[GGA-PBEsol] monoclinic CaZnW2O8 (space group P2): unit cell volume (Z = 1) = 143.2 Å³
[r²SCAN] monoclinic FeInZr2AsO5 (space group P21/c): unit-cell volume (Z = 4) = 578.0 Å³
[GGA-PBEsol] alpha-lithium metaaluminate (space group R-3m): cell volume (hexagonal axes, 12 atoms) = 96.55 Å³
[PET-MAD-S 1.6 (machine-learned potential)] triclinic ordered Hf0.25Zr0.75Si2 (space group P-1): unit cell volume = 397.8 Å³, number of atoms in the cell = 24
[LDA] rhombohedral SbScSe2Te (space group R3m): cell volume V (hexagonal axes) = 378.7 Å³, number of atoms in the cell = 15
[RPBE] orthorhombic CsCeCdSe3 (space group Cmcm): unit cell volume (24 atoms) = 896.6 Å³
[r²SCAN+U] monoclinic UTaO5 (space group C2/c): conventional cell volume (Z = 4) = 392.3 Å³, volume per atom = 14.01 Å³
[PET-OMat-S+D3(BJ) (machine-learned potential)] rhombohedral molybdenum(IV) sulfide: unit-cell volume (hexagonal axes) = 157.1 Å³, number of atoms in the cell = 9
[HSE] orthorhombic Mo3Rh5 (space group Amm2): unit cell volume = 223.8 Å³, number of formula units Z = 2
[r²SCAN] hexagonal YCu3Ga2 (space group P6/mmm): cell volume = 93.84 Å³, number of formula units Z = 1
[HSE] tetragonal FrNa2TaO4 (space group I-42m): conventional cell volume (16 atoms) = 300.9 Å³, volume per atom = 18.80 Å³
[GGA-PBE] tetragonal barium titanium oxide (space group P4mm): volume of the conventional unit cell (Z = 1) = 68.10 Å³